At the PET-OMat-S (machine-learned potential) level, MgCd$_{2}$Sc$_{6}$In$_{3}$ (space group C2/m) shows a cell volume V (Z = 2) of 540.0 Å³.

At the r2SCAN+rVV10 level, Bi$_{3}$GaSe$_{6}$ (space group P2$_{1}$/m) shows a cell volume V of 576.4 Å³ and a number of atoms in the cell of 20.

At the MEAM (force field) level, FeCo$_{7}$ (space group P$\bar{6}$m2) shows a cell volume V of 89.45 Å³, a number of formula units Z of 1 and a volume per atom of 11.18 Å³.

According to HSE, Cs3ZnF6 (space group P-1) has a cell volume V (Z = 1) of 211.7 Å³ and a volume per atom of 21.17 Å³.

According to PET-MAD-S 1.6 (machine-learned potential), Sb (space group Pm-3m) has a cell volume V of 29.27 Å³ and a number of atoms in the cell of 1.

At the r2SCAN+rVV10 level, Cs$_{3}$GeI$_{3}$Br$_{2}$ (space group Amm2) shows a cell volume V (18 atoms) of 822.4 Å³.

At the MS-B86bl level, AuCd$_{5}$ (space group P$\bar{6}$2m) shows a cell volume V of 120.7 Å³, a number of atoms in the cell of 6 and a volume per atom of 20.11 Å³.

At the r²SCAN level, LuBiMg2O6 (space group R3) shows a cell volume V (hexagonal axes) of 360.0 Å³ and a number of atoms in the cell of 30.

According to r²SCAN, Ca(BH4)2 (space group P42/m) has a cell volume V (22 atoms) of 195.1 Å³.

At the GGA-PBEsol level, Na$_{2}$AuCuTe$_{2}$ (space group P$\bar{6}$m2) shows a cell volume V (6 atoms) of 149.7 Å³ and a volume per atom of 24.95 Å³.

At the MACE-MPA-0 (machine-learned potential) level, half-Heusler ScNiBi (space group F$\bar{4}$3m) shows a cell volume V of 245.6 Å³ and a number of atoms in the cell of 12.

According to GGA-PBEsol, LiGeBiSe$_{3}$ (space group Pm) has a cell volume V (Z = 2) of 279.0 Å³ and a volume per atom of 23.25 Å³.

At the r²SCAN level, La$_{2}$Au$_{2}$Cu$_{3}$Pt (space group Cm) shows a cell volume V of 314.9 Å³ and a number of formula units Z of 2.

At the r2SCAN+U level, Sr2Fe2O5 (space group Pbcm) shows a cell volume V of 979.2 Å³ and a number of formula units Z of 8.

According to MACE-MPA-0 (machine-learned potential), Cu3Ni3Sn2 (space group Pm) has a cell volume V (8 atoms) of 108.3 Å³.

At the r²SCAN level, Li$_{2}$V$_{3}$AlC$_{28}$S$_{8}$ (space group R$\bar{3}$) shows a cell volume V (hexagonal axes, 126 atoms) of 1532 Å³ and a volume per atom of 12.16 Å³.